fcc Al(110)/orthorhombic LaFeO$_3$(100) junction
functional: r2SCAN+rVV10
shortest distance across: 1.74 Å
interface dipole: -0.0186 eV

C2/m CuAl(10-1) on R-3c Al2O3(0001)
functional: r2SCAN+rVV10
shortest distance across: 1.91 Å
interface dipole: 1.62 eV

cubic LuRh$_2$(100)/hexagonal AlN(11-20) junction
functional: r2SCAN+rVV10
shortest distance across: 2.04 Å
interface dipole: -0.353 eV

α-Ti$_3$AlC$_2$(0001)/orthorhombic AlGaN$_2$(010) [wurtzite (10-10)] junction, lattice match 4
functional: r2SCAN+rVV10
shortest distance across: 2.10 Å
interface dipole: 0.686 eV

cubic ZrN(100)/cubic RbF(100) junction
functional: r2SCAN+rVV10
shortest distance across: 2.24 Å
interface dipole: 2.27 eV

tetragonal CdSnP$_2$(100)/tetragonal ZnSnP$_2$(100) junction, lattice match 2
functional: r2SCAN+rVV10
shortest distance across: 2.38 Å

P-6m2 MoP(10-10) on I41/amd GdVO4(110)
functional: r2SCAN+rVV10
shortest distance across: 1.65 Å
interface dipole: 0.67 eV

orthorhombic NbB(010)/cubic BaF$_2$(110) junction
functional: r2SCAN+rVV10
shortest distance across: 2.11 Å
interface dipole: 3.05 eV